First-principles data

| Formula | Space group | Theory | Remark | Result |
|---|---|---|---|---|
| BaSrS$_2$O$_8$ | P$\bar{3}$m1, trigonal | HSE06 | - | cell volume V 204.1 Å³; number of formula units Z 1; volume per atom 17.00 Å³ |
| Ca$_8$Bi$_4$SO | Cmmm, orthorhombic | MACE-MPA-0 (machine-learned potential) | - | volume of the unit cell (Z = 2) 830.6 Å³ |
| NaLiBe$_2$Sb$_2$ | P$\bar{3}$m1, trigonal | HSE06 | - | unit cell volume (6 atoms) 119.4 Å³; volume per atom 19.90 Å³ |
| MgCd2SSe2 | P3m1 | WC | - | unit-cell volume 124.9 Å³; number of atoms in the cell 6 |
| CdZn$_2$HgS$_3$Se | P1, triclinic | MACE-MPA-0 (machine-learned potential) | - | unit cell volume 386.0 Å³; number of atoms in the cell 16; volume per atom 24.12 Å³ |
| PdSiTe | P213 | r2SCAN | - | conventional cell volume 241.1 Å³; number of formula units Z 4 |
| chromium thiophosphate | P$\bar{1}$, triclinic | r²SCAN+rVV10 | - | volume of the conventional unit cell 261.4 Å³; number of atoms in the cell 12 |
| TiCu3 | Pm-3m | HSE12s | doubtful | unit cell volume (4 atoms) 56.18 Å³; volume per atom 14.04 Å³ |
| LaCoAs | I41md | HSE06 | - | volume of the unit cell 240.9 Å³; number of atoms in the cell 12 |
| Sr$_2$Cu$_3$O$_5$ | Immm, orthorhombic | r2SCAN | - | unit cell volume 248.6 Å³; number of formula units Z 2; volume per atom 12.43 Å³ |
| TiCo$_2$Mn | Fm$\bar{3}$m, cubic | PET-OMat-S (machine-learned potential) | - | unit cell volume 199.9 Å³; number of formula units Z 4; volume per atom 12.50 Å³ |
| Al$_2$SSe$_2$ | I4$_1$md, tetragonal | PBEsol | - | volume of the unit cell (20 atoms) 536.8 Å³; volume per atom 26.84 Å³ |
| TaNbO$_2$I$_4$ | P1, triclinic | r²SCAN+D4 | - | volume of the conventional unit cell 219.8 Å³; number of formula units Z 1 |
| lanthanum oxytelluride | I4/mmm, tetragonal | PBEsol | - | volume of the conventional unit cell 215.8 Å³; number of atoms in the cell 10 |
| Hf2Zr3Se10 | R-3m | r2SCAN | - | volume of the unit cell (hexagonal axes) 1003 Å³; number of formula units Z 3; volume per atom 22.28 Å³ |
| InGaN$_2$ | I$\bar{4}$2d, tetragonal | PBEsol | - | conventional cell volume 212.7 Å³; number of atoms in the cell 16 |